Meep, on r2SCAN predicts that Ba2Mg3Si4 [C2/m] has a wire-grid polarisation extinction ratio for 365 nm light of 33.7 dB and a transmittance of the wire-grid polariser at a wavelength of 365 nm of 65 %.